DFT results

At the HSE06 + spin-orbit coupling level, holes in tetradymite (Bi2Te2S) (space group R-3m) shows a thermopower at 900 K for a doping level of 1e+20 cm⁻³ of 237 μV/K and a thermopower at 900 K for a doping level of 1e+21 cm⁻³ of 112 μV/K.
According to r2SCAN + spin-orbit coupling, holes in ZrAs2 (space group Pnma) (remark: The undoped crystal's own electrons and holes change the coefficient by 10 μV/K or more up to 10²⁰ per cm³ at 300 K, up to 10²¹ at 600 K and up to 10²¹ at 900 K, and the second set's often at heavier doping and lower temperature too. Those values, of which some even have their sign reversed, hang on the overlap, and on giving electrons and holes the same relaxation time. r2SCAN can close a real gap. HSE06 gives these bands no gap) has a thermopower at 900 K for a doping level of 1e+18 cm⁻³ of -13 μV/K, a thermopower at 900 K for a doping level of 1e+19 cm⁻³ of -12 μV/K, a thermopower at 900 K for a doping level of 1e+20 cm⁻³ of -8 μV/K and a thermopower at 900 K for a doping level of 1e+21 cm⁻³ of 32 μV/K.
At the HSE06 + spin-orbit coupling level, p-type conduction in AlPS4 (space group P-42c) shows a thermopower at 900 K for a doping level of 1e+18 cm⁻³ of 739 μV/K, a thermopower at 900 K for a doping level of 1e+19 cm⁻³ of 541 μV/K, a thermopower at 900 K for a doping level of 1e+20 cm⁻³ of 345 μV/K and a thermopower at 900 K for a doping level of 1e+21 cm⁻³ of 159 μV/K.
At the r2SCAN + spin-orbit coupling level, mobile electrons in BiMg2O6As (space group Cmcm) shows a thermopower at 900 K for a doping level of 1e+18 cm⁻³ of -694 μV/K, a thermopower at 900 K for a doping level of 1e+19 cm⁻³ of -496 μV/K, a thermopower at 900 K for a doping level of 1e+20 cm⁻³ of -298 μV/K and a thermopower at 900 K for a doping level of 1e+21 cm⁻³ of -100 μV/K.
According to r2SCAN + spin-orbit coupling, mobile electrons in ScPSe4 (space group P-1) (remark: The undoped crystal's own electrons and holes change the coefficient by 10 μV/K or more up to 10¹⁸ per cm³ at 900 K, and the second set's often at heavier doping and lower temperature too. Those values hang on the gap, and on giving electrons and holes the same relaxation time. r2SCAN usually makes a gap too narrow. HSE06 gives these bands a gap of 1.72 eV) has a thermopower at 900 K for a doping level of 1e+18 cm⁻³ of -627 μV/K, a thermopower at 900 K for a doping level of 1e+19 cm⁻³ of -461 μV/K, a thermopower at 900 K for a doping level of 1e+20 cm⁻³ of -265 μV/K and a thermopower at 900 K for a doping level of 1e+21 cm⁻³ of -91 μV/K.
According to HSE06 + spin-orbit coupling, electrons in AgPt2S4 (space group P2/m) has a thermopower at 900 K for a doping level of 1e+18 cm⁻³ of -618 μV/K, a thermopower at 900 K for a doping level of 1e+19 cm⁻³ of -428 μV/K, a thermopower at 900 K for a doping level of 1e+20 cm⁻³ of -240 μV/K and a thermopower at 900 K for a doping level of 1e+21 cm⁻³ of -100 μV/K.
At the r2SCAN + spin-orbit coupling level, p-type conduction in LaCO3F (space group P-62m) shows a thermopower at 900 K for a doping level of 1e+18 cm⁻³ of 850 μV/K, a thermopower at 900 K for a doping level of 1e+19 cm⁻³ of 652 μV/K, a thermopower at 900 K for a doping level of 1e+20 cm⁻³ of 453 μV/K and a thermopower at 900 K for a doping level of 1e+21 cm⁻³ of 252 μV/K.
According to HSE06 + spin-orbit coupling, holes in Na2Pt(OH)6 (space group P-3) (remark: The holes are so heavy that they may hop rather than move in bands, which the calculation assumes) has a thermopower at 900 K for a doping level of 1e+18 cm⁻³ of 834 μV/K, a thermopower at 900 K for a doping level of 1e+19 cm⁻³ of 636 μV/K, a thermopower at 900 K for a doping level of 1e+20 cm⁻³ of 438 μV/K and a thermopower at 900 K for a doping level of 1e+21 cm⁻³ of 235 μV/K.
According to r2SCAN + spin-orbit coupling, mobile electrons in NH4NaPO3F·H2O (space group Pc) has a thermopower at 900 K for a doping level of 1e+18 cm⁻³ of -553 μV/K, a thermopower at 900 K for a doping level of 1e+19 cm⁻³ of -356 μV/K and a thermopower at 900 K for a doping level of 1e+20 cm⁻³ of -171 μV/K.
According to r2SCAN + spin-orbit coupling, mobile electrons in SnLi2F6 (space group P42/mnm) has a thermopower at 900 K for a doping level of 1e+18 cm⁻³ of -607 μV/K, a thermopower at 900 K for a doping level of 1e+19 cm⁻³ of -410 μV/K, a thermopower at 900 K for a doping level of 1e+20 cm⁻³ of -219 μV/K and a thermopower at 900 K for a doping level of 1e+21 cm⁻³ of -68 μV/K.
According to r2SCAN + spin-orbit coupling, mobile electrons in cubic double perovskite MgSr2TeO6 has a thermopower at 900 K for a doping level of 1e+18 cm⁻³ of -520 μV/K, a thermopower at 900 K for a doping level of 1e+19 cm⁻³ of -324 μV/K and a thermopower at 900 K for a doping level of 1e+20 cm⁻³ of -146 μV/K.
According to HSE06 + spin-orbit coupling, holes in TlAlSe2 (space group I4/mcm) has a thermopower at 900 K for a doping level of 1e+18 cm⁻³ of 383 μV/K, a thermopower at 900 K for a doping level of 1e+19 cm⁻³ of 422 μV/K, a thermopower at 900 K for a doping level of 1e+20 cm⁻³ of 231 μV/K and a thermopower at 900 K for a doping level of 1e+21 cm⁻³ of 68 μV/K.
According to r2SCAN + spin-orbit coupling, holes in MoO3 (space group Pc) has a thermopower at 900 K for a doping level of 1e+18 cm⁻³ of 887 μV/K, a thermopower at 900 K for a doping level of 1e+19 cm⁻³ of 688 μV/K, a thermopower at 900 K for a doping level of 1e+20 cm⁻³ of 490 μV/K and a thermopower at 900 K for a doping level of 1e+21 cm⁻³ of 295 μV/K.
According to r2SCAN + spin-orbit coupling, mobile electrons in cubic Na3PSe4 (space group I-43m) has a thermopower at 900 K for a doping level of 1e+18 cm⁻³ of -558 μV/K, a thermopower at 900 K for a doping level of 1e+19 cm⁻³ of -361 μV/K and a thermopower at 900 K for a doping level of 1e+20 cm⁻³ of -176 μV/K.
According to HSE06 + spin-orbit coupling, mobile electrons in V2CdO6 (space group C2/m) has a thermopower at 900 K for a doping level of 1e+18 cm⁻³ of -830 μV/K, a thermopower at 900 K for a doping level of 1e+19 cm⁻³ of -632 μV/K, a thermopower at 900 K for a doping level of 1e+20 cm⁻³ of -434 μV/K and a thermopower at 900 K for a doping level of 1e+21 cm⁻³ of -237 μV/K.
At the r2SCAN + spin-orbit coupling level, mobile electrons in Sc7CoBr12 (space group R-3) (remark: The undoped crystal's own electrons and holes change the coefficient by 10 μV/K or more up to 10²⁰ per cm³ at 300 K, up to 10²¹ at 600 K and up to 10²¹ at 900 K, and the second set's often at heavier doping and lower temperature too. Those values, of which some even have their sign reversed, hang on the gap, and on giving electrons and holes the same relaxation time. r2SCAN usually makes a gap too narrow. HSE06 gives these bands a gap of 0.64 eV; The electrons are so heavy that they may hop rather than move in bands, which the calculation assumes) shows a thermopower at 900 K for a doping level of 1e+18 cm⁻³ of 128 μV/K, a thermopower at 900 K for a doping level of 1e+19 cm⁻³ of 128 μV/K, a thermopower at 900 K for a doping level of 1e+20 cm⁻³ of 123 μV/K and a thermopower at 900 K for a doping level of 1e+21 cm⁻³ of 52 μV/K.